SrMgZnF6 (P-31c), F vacancy; r2SCAN with HSE06 band edges (remark: further charges may be stable); luminescence band width at 300 K for capture of a hole by the defect with charge -1: 0.88 eV
Tb3ONSe2 (No. 12), vacancy on the Se sublattice, crystallographic site 4i, (x, y, z) = (0.37, 0, 0.53); r2SCAN with HSE06 band edges (remark: further charges may be stable); luminescence band width at 300 K for capture of a hole by the defect with charge +1: 0.44 eV
In3GaO6 (No. 148), N dopant on an O site, Wyckoff position 18f (0.02, 0.2, 0.4); r2SCAN with HSE06 band edges (remark: further charges may be stable); luminescence band width at 300 K for capture of a hole by the defect with charge -1: 0.53 eV
Hf3ZrO8 (No. 2), Al dopant on a Zr site; r2SCAN with HSE06 band edges; full width at half maximum of the emission band at 300 K for electron capture at charge 0: 0.70 eV
Lu2WO6 (P2/c), Cl on O's site, site 4g at 0.35 0.03 0.07; r2SCAN with HSE06 band edges (remark: further charges may be stable); luminescence band width at 300 K for capture of a hole by the defect with charge 0: 0.64 eV
AgBiP2Se6 (No. 148), I dopant on a Se site, Wyckoff position 18f (0.0, 0.37, 0.63); r2SCAN+rVV10 with HSE06 band edges (remark: further charges may be stable); luminescence band width at 300 K for capture of a hole by the defect with charge -1: 0.37 eV
Mg2GeSe4 (No. 62), Sb dopant on a Ge site; r2SCAN with HSE06 band edges; luminescence band width at 300 K for capture of a hole by the defect with charge 0: 0.36 eV
Y3Al5O12 garnet, Zr dopant on an Y site; HSE06; luminescence band width at 300 K for capture of a hole by the defect with charge 0: 0.68 eV